Simulation summary

## Tl2MnSnTe4 [I-42m]
r2SCAN+rVV10 results
valence-band hole effective mass within the ab plane: 0.39 m0
mh* (∥ c): 2.0 m0

## iodyl disulfate [Pna21]
r2SCAN+rVV10 results
mh* along b: 6.7 m0
effective mass of holes in the a direction: 10 m0
mh* (∥ c): 22 m0

## Cs2Ga6Ge3Te14 [P-3m1]
r2SCAN+rVV10 results
valence-band hole effective mass within the ab plane: 0.77 m0
mh* (∥ c): 2.5 m0

## Fr3IF2 [Immm]
r2SCAN+rVV10 results
effective mass of holes in the a direction: 1.4 m0
mh* along b: 2.2 m0

## KCuMoCl6 [C2/c]
r2SCAN+U+rVV10 results
mh at 3° to [100]: 9.7 m0
hole effective mass at 3 degrees from the direction perpendicular to the ab plane: 26 m0

## Rb2NpSbTe4 [P2/m]
r2SCAN+rVV10 results
hole effective mass at 11 degrees from the direction perpendicular to the ab plane: 5.6 m0
mh* along b: 9.2 m0
mh at 11° to [100]: 17 m0

## Cs4CaBr6 [R-3c]
r2SCAN+rVV10 results
valence-band hole effective mass within the ab plane: 13 m0
mh* (∥ c): 19 m0

## Ba2CdZnSb2F2 [P-4m2]
r2SCAN+rVV10 results
valence-band hole effective mass within the ab plane: 0.30 m0

## Ba2AgOsO6 [I4/m]
r²SCAN results
valence-band hole effective mass within the ab plane: 9.7 m0
mh* (∥ c): 14 m0

## Rb3Ac2US6 [C2/m]
r2SCAN+rVV10 results
mh at 3° to [100]: 27 m0
mh* along b: 29 m0

## BaNi2F6 [P-31m]
r2SCAN+U results
valence-band hole effective mass within the ab plane: 5.9 m0
mh* (∥ c): 8.3 m0

## KCaTaS4 [P21/m]
r2SCAN+rVV10 results
mh* along b: 0.56 m0
mh at 20° to [100]: 3.9 m0
mh* at 7° from [101]: 6.8 m0

## MgScGaO4 [Imma]
r²SCAN results
effective mass of holes in the a direction: 1.1 m0
mh* (∥ c): 2.1 m0
mh* along b: 7.2 m0

## Mg4B2S6O25 [P-3]
r²SCAN results
valence-band hole effective mass within the ab plane: 14 m0

## AgCu2F6 [P21/c]
r²SCAN results
mh at 9° to [001]: 6.9 m0
mh* along b: 8.2 m0
hole effective mass at 9 degrees from the direction perpendicular to the bc plane: 9.6 m0

## Na2AuBi [Cmcm]
r2SCAN+rVV10 results
mh* (∥ c): 0.086 m0
mh* along b: 1.2 m0
effective mass of holes in the a direction: 8.6 m0